r²SCAN+rVV10 run on BeTlNaCl₄ in No. 11 finished: ⟨V_Bader⟩(Na) = 9.5 Å^3, ⟨V_Bader⟩(Tl) = 30.9 Å^3, ⟨V_Bader⟩(Be) = 1.8 Å^3, ⟨V_Bader⟩(Cl) = 31.0 Å^3
DFT (r2SCAN) run on Ca8Mn3N8 in C2/m finished: average net Bader charge per Ca atom = 1.45 e, average net Bader charge per Mn atom = 0.67 e, average net Bader charge per N atom = -1.70 e
r²SCAN+rVV10 run on NaTlZn2Br6 in C2/c finished: volume = 31.6 Å³ per atom
r²SCAN+SOC run on Sr2Mg2As3 in C2/m (remark: The undoped crystal's own electrons and holes change the coefficient by 10 μV/K or more up to 10¹⁸ per cm³ at 600 K and up to 10¹⁹ at 900 K, and the second set's often at heavier doping and lower temperature too. Those values hang on the gap, and on giving electrons and holes the same relaxation time. r2SCAN usually makes a gap too narrow. HSE06 gives these bands a gap of 1.00 eV) finished: Seebeck coefficient along the maximum-conductivity direction at zero doping and T = 600 K = 221 μV/K, Seebeck coefficient along the maximum-conductivity direction at zero doping and T = 900 K = 199 μV/K, thermoelectric power of the undoped crystal along its second-best conducting axis at 600 K = -397 μV/K, thermoelectric power of the undoped crystal along its second-best conducting axis at 900 K = -253 μV/K, 600 K undoped thermopower along the axis of third-highest σ = 118 μV/K, 900 K undoped thermopower along the axis of third-highest σ = 58 μV/K